Computed values

Calculations on trigonal Zr3S4Te2 in P3m1, no. 156 (external pressure of 4.5 GPa) with r2SCAN+D3(BJ) yield a lattice constant a of 3.682 Å, a lattice constant c of 17.54 Å, a density of 5.299 g/cm³, a mean distance to the nearest neighbour of 2.608 Å, a shortest distance from S to its first shell of neighbours of 2.512 Å and a longest distance from S to its first shell of neighbours of 2.561 Å. Calculations on Cs4LiMgFe2(CN)12 in R-3m with r²SCAN yield a bulk modulus of 35 GPa. With r2SCAN+rVV10, we obtain for monoclinic FrIn4Br5 in C2/m, no. 12 a nearest neighbours (In–Br) of 3.11 Å and a nearest neighbours (Fr–Br) of 3.62 Å. With r²SCAN, we obtain for Ba2LuCu3O7 in Pmmm an electrons per atom (filled shells, Cu 3d) of 9.2, a band centre from the Fermi level (filled shells, Cu 3d) of -2.82 eV, an electrons per atom (filled shells, O 2p) of 5.2 and a band centre from the Fermi level (filled shells, O 2p) of -2.81 eV. With r²SCAN, we obtain for YCoC in P42/mmc a field gradient Vzz (C) of -2.65 ×10²¹ V/m² and a field gradient's asymmetry (C) of 0.04. Calculations on ZrAgGe in P4/nmm with vdW-DF2 yield a density of states within about 0.2 eV of the Fermi level of 0.401 states/eV per atom. With r²SCAN, we obtain for orthorhombic HfZnAl2 in Cmcm, no. 63 a shear modulus of 62 GPa and a Young's modulus of 157 GPa. With HSE12s, we obtain for the (110) surface of tetragonal Nb3In in P4/mmm, no. 123 (9.6 Å slab) (remark: doubtful) a density of states within about 0.2 eV of the Fermi level of 0.782 states/eV per atom. With r²SCAN, we obtain for rhombohedral EuHf(SO4)3 in R3c, no. 161 an energy above hull of 18 meV/atom, a cohesive energy of 5.18 eV/atom, a density of 3.69 g/cm³ and a formation energy with spin-orbit coupling of -2.146 eV/atom. Calculations on p-type carriers in monoclinic LaCuSe2 in P21/c, no. 14 with r2SCAN with spin–orbit coupling yield a highest power factor over relaxation time (with a coefficient of at least 100 microvolt per K, 300 K) of 3.4 ×10¹⁰ W/(m K² s) and a highest power factor over relaxation time (with a coefficient of at least 100 microvolt per K, 600 K) of 13 ×10¹⁰ W/(m K² s). With r2SCAN+U, we obtain for orthorhombic SrMnO2I in Cmcm, no. 63 a hole mass (along a) of 0.61 m_e and a hole mass (along c) of 0.72 m_e. Calculations on tetragonal Zr2PdGe2 in P4/mbm, no. 127 with r²SCAN yield a colour CIELAB (L*) of 73, a colour CIELAB (a*) of 0.00, a colour CIELAB (b*) of 1 and a colour CIELAB (C*) of 1. Calculations on Ga2Al2P3Sb in Cmm2 with LDA yield a longitudinal speed of sound in a polycrystal of 5.981 km/s, a transverse speed of sound in a polycrystal of 3.432 km/s and an elastic Debye temperature of 406.7 K. Calculations on a-Al18.3Na12.3Si11.9O57.4 with r2SCAN+rVV10 (remark: a learned potential made the glass; this method failed its lab check; its conductivities tend to be low) yield a Allen-Feldman thermal conductivity (600 K) of 1.08 W/(m K). Calculations on conduction-band electrons in monoclinic RbZn(HSeO3)2Br in P2/c, no. 13 with r2SCAN with spin–orbit coupling yield a Seebeck coefficient at 300 K (doping 1e+18 per cm³) of -526 μV/K, a Seebeck coefficient at 300 K (doping 1e+19 per cm³) of -330 μV/K, a Seebeck coefficient at 300 K (doping 1e+20 per cm³) of -154 μV/K and a Seebeck coefficient at 300 K (doping 1e+21 per cm³) of -68 μV/K. Calculations on a vacancy on the Mg sublattice (V_Mg) in orthorhombic Mg2GeSiN4 in Pmn21, no. 31 with r2SCAN with HSE06 band edges yield an emission width at 300 K (electron capture at charge -1) of 0.53 eV.